Computed values

NbRu5CoAl5 [No. 119], under 12 GPa
functional: HSE12s
density of electronic states g(E) within roughly 0.4 eV on either side of the Fermi level: 0.304 states/eV per atom